First-principles data

Formula; Space group; Case; Functional; Result
TiVCr4; F-43m, No. 216; -; LDA; atomic volume 12.2 A^3/atom
Na2PbPuS4; P2/m, No. 10; -; r2SCAN shifted to the HSE06 gap; "calculated absorption onset relative to the band gap 0.35 eV; linear absorption coefficient (direct transitions, 589 nm) 8.1 per μm; theoretical maximum power conversion efficiency of a 0.5 μm thick solar cell from direct absorption 20.1 %"
LiLaRhSb; F-43m, No. 216; -; mBEEF; atomic volume 19.4 A^3/atom
ZrPd12In3; P4/mmm, No. 123; -; r²SCAN; "NN Pd–In separation 2.81 angstrom; shortest Pd–Pd bond length 2.81 angstrom; NN Zr–Pd separation 2.81 angstrom"
Sc12ZnIn3; P4/mmm, No. 123; -; r²SCAN; atomic volume 22.7 A^3/atom
Bi2MgTe4; C2/m, No. 12; (001) slab; r2SCAN+rVV10; surface energy 0.26 J/m²
Au2GaSb; R3m, No. 160; -; r²SCAN; bulk modulus B_0 89 GPa
Ni2PdF6; P-31m; at 300 K; r2SCAN+U; "frequency at 50% cumulative lattice thermal conductivity for 100 nm grains 82 cm-1; frequency at 90% cumulative lattice thermal conductivity for 100 nm grains 178 cm-1"